{"formula": "lithium tantalate", "sg": "P4/mbm, No. 127", "xc": "DFT-r2SCAN", "average volume of lithium atoms by Bader partitioning [Å3]": 4.0, "average volume of tantalum atoms by Bader partitioning [Å3]": 8.8, "average volume of oxygen atoms by Bader partitioning [Å3]": 14.6}
{"formula": "Hf2CrNi9", "sg": "P4/mmm, No. 123", "xc": "DFT-r2SCAN", "EFG Vzz (Cr) [×10²¹ V/m²]": 0.35, "asymmetry parameter of the electric field gradient at Cr": 0.00, "Cr quadrupolar coupling magnitude [MHz]": 1.28, "highest zero-field quadrupole resonance frequency of the Cr nuclei [MHz]": 0.641}
{"formula": "Y2CF2", "sg": "P-3m1, No. 164", "case": "hole transport", "xc": "HSE06 + SOC", "thermopower at room temperature for a doping level of 1e+18 cm⁻³ [μV/K]": 726, "thermopower at room temperature for a doping level of 1e+19 cm⁻³ [μV/K]": 527, "thermopower at room temperature for a doping level of 1e+20 cm⁻³ [μV/K]": 330, "thermopower at room temperature for a doping level of 1e+21 cm⁻³ [μV/K]": 142}
{"formula": "B2 AuZn", "sg": "Pm-3m, No. 221", "observed": "band gap = 0 eV (CsCl type, a metal, no gap)", "xc": "DFT-HSE06", "calculated band gap [eV]": 0.0}
{"formula": "CaMg2Bi2", "sg": "P-3m1, No. 164", "xc": "BLYP", "heat of formation [eV/atom]": -0.7}
{"formula": "Sr3MgSb2O9", "sg": "P-3m1, No. 164", "case": "conduction electrons", "xc": "r²SCAN + SOC", "(S²σ/τ)_max at room temperature [×10¹⁰ W/(m K² s)]": 2.3, "(S²σ/τ)_max at T = 600 K [×10¹⁰ W/(m K² s)]": 6.3, "(S²σ/τ)_max at T = 900 K [×10¹⁰ W/(m K² s)]": 11}
{"formula": "ThPt2Ge2", "sg": "P4/nmm, No. 129", "xc": "DFT-r2SCAN", "heat of formation [eV/atom]": -1.0}
{"formula": "Ba2Sr3InAl5", "sg": "P-6m2", "case": "(0001) surface, ending in half a plane of Ba over SrIn", "xc": "DFT-r2SCAN", "work function Φ [eV]": 2.2}
{"formula": "La4PtO8", "sg": "Cmmm, No. 65", "xc": "DFT-HSE06", "cell parameter a [Å]": 5.508, "b lattice parameter [Å]": 12.62, "c lattice constant [Å]": 5.385, "calculated density [g/cm^3]": 7.799, "⟨dNN⟩ [Å]": 2.126, "d_min(O–first shell) [Å]": 1.959}
{"formula": "ordered Ta0.5Nb0.5Pd2", "sg": "Pmmm, No. 47", "xc": "DFT-r2SCAN", "400–700 nm absorption cross section per volume of a sphere in water in the small-particle limit [μm²/μm³]": 11, "700–1350 nm absorption cross section per volume of a sphere in water in the small-particle limit [μm²/μm³]": 4.9}
{"formula": "SrCu2Ge2", "sg": "I4/mmm, No. 139", "case": "(001) surface plane, top layer Sr, then Ge", "xc": "DFT-r2SCAN", "work function Φ [eV]": 2.4}
{"formula": "La2MgNiO6", "sg": "R-3, No. 148", "case": "substitutional Li on the Mg site (Li_{Mg})", "xc": "r²SCAN with HSE06 band edges", "ε(0/1+) − Ev [eV]": 0.34, "Ec − ε(0/1+) [eV]": 2.33, "Ec − ε(1-/0) [eV]": 2.31}